First-principles data

| crystal | space group | functional | result |
|---|---|---|---|
| SrNb6Sn6 | P6/mmm | r2SCAN | interband ε2 (3 eV) 14; interband ε2 (5 eV) 12 |
| Co1 In1 Mn2 N1 | P4/mmm | r2SCAN | interband ε2 (0.5 eV) 50; interband ε2 (0.75 eV) 33; interband ε2 (1 eV) 31; interband ε2 (1.25 eV) 25; interband ε2 (1.5 eV) 25; interband ε2 (2 eV) 16 |
| Pt1 Rh1 | P4/mmm | r2SCAN | interband ε2 (0.5 eV) 96; interband ε2 (0.75 eV) 68; interband ε2 (1 eV) 53; interband ε2 (1.25 eV) 43; interband ε2 (1.5 eV) 37; interband ε2 (2 eV) 25 |
| Ag1 Ca1 Mg1 | C2/m | r2SCAN | interband ε2 (0.5 eV) 89; interband ε2 (0.75 eV) 44; interband ε2 (1 eV) 29; interband ε2 (1.25 eV) 25; interband ε2 (1.5 eV) 15; interband ε2 (2 eV) 8.0 |
| Ag8 Al4 Y1 | I4/mmm | r2SCAN | interband ε2 (0.5 eV) 93; interband ε2 (0.75 eV) 48; interband ε2 (1 eV) 37; interband ε2 (1.25 eV) 37; interband ε2 (1.5 eV) 26; interband ε2 (2 eV) 13 |
| Co2 Gd2 Hg1 | Cmmm | r2SCAN | interband ε2 (3 eV) 12; interband ε2 (5 eV) 6.2 |
| Hf3Rh2C2 | I4/mmm | r2SCAN | interband ε2 (0.5 eV) 40; interband ε2 (0.75 eV) 27; interband ε2 (1 eV) 16; interband ε2 (1.25 eV) 13; interband ε2 (1.5 eV) 14; interband ε2 (2 eV) 18 |
| Ga1 S2 Se1 Y4 | P2/m | r2SCAN | interband ε2 (0.5 eV) 20; interband ε2 (0.75 eV) 19; interband ε2 (1 eV) 18; interband ε2 (1.25 eV) 14; interband ε2 (1.5 eV) 11; interband ε2 (2 eV) 8.9 |
| Rh1 Sn1 Tm1 | P-62m | r2SCAN | interband ε2 (3 eV) 15; interband ε2 (5 eV) 9.5 |
| Sc2In3Ga3 | Pmmm | r2SCAN | interband ε2 (3 eV) 13; interband ε2 (5 eV) 7.6 |
| Y4Sb3Te | Pmmm | r2SCAN+rVV10 | interband ε2 (0.5 eV) 2.3; interband ε2 (0.75 eV) 0.87; interband ε2 (1 eV) 1.7; interband ε2 (1.25 eV) 4.3; interband ε2 (1.5 eV) 6.4; interband ε2 (2 eV) 7.9 |
| Hf1 P2 Pd7 | I4/mmm | r2SCAN | interband ε2 (0.5 eV) 28; interband ε2 (0.75 eV) 16; interband ε2 (1 eV) 17; interband ε2 (1.25 eV) 14; interband ε2 (1.5 eV) 24; interband ε2 (2 eV) 26 |